r²SCAN run on La4AuSn (space group P21/m) finished: plasma frequency ωp = 1.98 eV, r.m.s. Fermi speed = 2.26 ×10⁵ m/s, ρ0 × λ = 30.4 ×10⁻¹⁶ Ω m², minimum plasma frequency = 1.87 eV, Drude plasma energy (maximum over directions) = 2.15 eV, figure of merit ρλ along the optimal transport axis = 26.5 ×10⁻¹⁶ Ω m²
r²SCAN run on CuLa2Zn3 (space group Fmmm) finished: plasma frequency ωp = 3.79 eV, r.m.s. Fermi speed = 4.12 ×10⁵ m/s, ρ0 × λ = 15.4 ×10⁻¹⁶ Ω m², minimum plasma frequency = 3.72 eV, Drude plasma energy (maximum over directions) = 3.84 eV, figure of merit ρλ along the optimal transport axis = 15.0 ×10⁻¹⁶ Ω m²